{"compound": "C6H4F8N2O6", "space_group": "P-1", "system": "+1.6% biaxial strain in the (100) plane, other dimensions held", "method": "HISS", "remark": "doubtful", "hole effective mass (harmonic mean over directions) [m0]": 7.873}
{"compound": "Al4GaInN2P4", "space_group": "Cm, no. 8", "method": "PBEsol+D3(BJ)", "hole effective mass (harmonic mean over directions) [m0]": 0.526}
{"compound": "Cs2ThBr2Cl3I", "space_group": "Fmm2", "method": "GGA-PBEsol", "hole effective mass (harmonic mean over directions) [m0]": 0.950, "maximum zone-centre phonon frequency ω_max of the modelled cell [cm⁻¹]": 280.6}
{"compound": "BiScSr2O6", "space_group": "R-3, no. 148", "method": "r2SCAN meta-GGA", "remark": "doubtful", "hole effective mass (harmonic mean over directions) [m0]": 3.106}
{"compound": "KRbFrH3", "space_group": "C2/m, no. 12", "method": "r2SCAN meta-GGA", "hole effective mass (harmonic mean over directions) [m0]": 0.874, "maximum zone-centre phonon frequency ω_max of the modelled cell [cm⁻¹]": 749.6, "alloy formation enthalpy from the P-3m1 parent compounds FrK2H3 and FrRb2H3 [meV/atom]": 2.610}
{"compound": "Sn5ZrN8", "space_group": "R-3m, no. 166", "method": "GGA-PBEsol", "hole effective mass (harmonic mean over directions) [m0]": 0.801}
{"compound": "Ba4Hg2AsP3", "space_group": "P1", "system": "P1 order with 44% unlike pairs", "method": "GGA-PBEsol", "remark": "doubtful: it relaxed to a cell whose proportions differ from the given one's by over 8%", "hole effective mass (harmonic mean over directions) [m0]": 0.248, "configurational energy relative to the ordered Cm structure containing 44% unlike pairs [meV/atom]": 4.016}
{"compound": "Ca2K2PAs", "space_group": "P4mm, no. 99", "method": "DFT-LDA", "hole effective mass (harmonic mean over directions) [m0]": 1.001}
{"compound": "PbBa4Te5", "space_group": "I4/mmm, no. 139", "method": "rev-vdW-DF2", "hole effective mass (harmonic mean over directions) [m0]": 0.319}
{"compound": "AgBiW2O8", "space_group": "I-4", "method": "DFT-LDA", "remark": "doubtful", "hole effective mass (harmonic mean over directions) [m0]": 6.119}
{"compound": "Rb2HfCl6", "space_group": "P-3m1", "method": "GGA-PBEsol", "remark": "doubtful", "hole effective mass (harmonic mean over directions) [m0]": 1.675}
{"compound": "InCs2H5", "space_group": "P4/mmm, no. 123", "system": "+2% uniaxial deformation along [110], cell otherwise fixed", "method": "BLYP", "remark": "doubtful", "hole effective mass (harmonic mean over directions) [m0]": 0.876}
{"compound": "Pb2Zn2S3Se", "space_group": "P3m1", "method": "r2SCAN meta-GGA", "hole effective mass (harmonic mean over directions) [m0]": 0.513}
{"compound": "CaSiBr6", "space_group": "R-3, no. 148", "method": "HSE06 hybrid DFT", "remark": "doubtful", "hole effective mass (harmonic mean over directions) [m0]": 2.625}
{"compound": "ordered Hf0.75Zr0.25O2", "space_group": "I-42m, no. 121", "system": "(001) plane strained biaxially by +1%", "method": "LAK", "remark": "doubtful", "hole effective mass (harmonic mean over directions) [m0]": 1.513}
{"compound": "C10H8", "space_group": "P2_1/c, no. 14", "method": "DFT-LDA", "remark": "doubtful", "hole effective mass (harmonic mean over directions) [m0]": 2.961}
{"compound": "GaInSc2O6", "space_group": "R3, no. 146", "system": "ordered R3 structure with 67% unlike-atom pairs", "method": "TPSS", "remark": "doubtful", "hole effective mass (harmonic mean over directions) [m0]": 2.265}
{"compound": "Hg2BeMgTe4", "space_group": "P3m1, no. 156", "method": "AM05", "remark": "doubtful: the gap is so narrow that the bands may be inverted", "hole effective mass (harmonic mean over directions) [m0]": 0.095}
{"compound": "Cd3As2O8", "space_group": "P-1, no. 2", "method": "GGA-PBEsol", "hole effective mass (harmonic mean over directions) [m0]": 1.561, "Voigt–Reuss–Hill shear modulus [GPa]": 18.22, "VRH Young's modulus [GPa]": 49.48, "Poisson's ratio νH in the Hill approximation": 0.358, "longitudinal wave velocity of the polycrystalline aggregate [km/s]": 3.876}
{"compound": "ZnBa2O3", "space_group": "P-3m1, no. 164", "method": "vdW-DF-C09", "hole effective mass (harmonic mean over directions) [m0]": 0.947}
{"compound": "ZnHgCd2Te4", "space_group": "Pm, no. 6", "method": "DFT-LDA", "remark": "doubtful: the gap is so narrow that the bands may be inverted", "hole effective mass (harmonic mean over directions) [m0]": 0.075}
{"compound": "CdLi4N2", "space_group": "C2/m, no. 12", "system": "(0001) plane strained biaxially by -2.4%", "method": "r2SCAN meta-GGA", "hole effective mass (harmonic mean over directions) [m0]": 1.204, "median optical transition energy E_med [eV]": 3.838, "strain energy [meV/atom]": 7.704, "mean in-plane stress (negative in compression) [GPa]": -4.271}
{"compound": "tetragonal TiPbO3", "system": "shear strain of +0.75% between the [110] and [001] directions", "method": "r2SCAN meta-GGA", "hole effective mass (harmonic mean over directions) [m0]": 0.540, "strain energy [meV/atom]": 0.120, "shear stress component [GPa]": 0.386}
{"compound": "cotunnite-type CdF2", "method": "BEEF-vdW", "remark": "doubtful", "hole effective mass (harmonic mean over directions) [m0]": 5.700}
{"compound": "NaSc2SbO6", "space_group": "R3", "method": "HLE17", "remark": "doubtful", "hole effective mass (harmonic mean over directions) [m0]": 8.463}
{"compound": "Ga4P2AsSb", "space_group": "Pmm2, no. 25", "method": "DFT-LDA", "hole effective mass (harmonic mean over directions) [m0]": 0.108}
{"compound": "CsRbLu2O4", "space_group": "P-6m2", "method": "N12", "hole effective mass (harmonic mean over directions) [m0]": 1.739}
{"compound": "MgCdZn2O4", "space_group": "I-4m2", "method": "TASK", "remark": "doubtful", "hole effective mass (harmonic mean over directions) [m0]": 0.662}
{"compound": "Ba3CaHf2Se8", "space_group": "P-3m1", "method": "TPSS", "hole effective mass (harmonic mean over directions) [m0]": 0.743}
{"compound": "C4H10Br2CuN10", "space_group": "P-1", "system": "at 4 GPa", "method": "r2SCAN+D3(BJ)", "hole effective mass (harmonic mean over directions) [m0]": 2.660, "highest spin moment of any atom [μB]": 0.588}
{"compound": "SrGeSe2", "space_group": "Pmc2_1, no. 26", "method": "r2SCAN meta-GGA", "hole effective mass (harmonic mean over directions) [m0]": 0.397}
{"compound": "AlInCu2O4", "space_group": "C2/m, no. 12", "method": "GGA-PBEsol", "remark": "doubtful", "hole effective mass (harmonic mean over directions) [m0]": 3.113}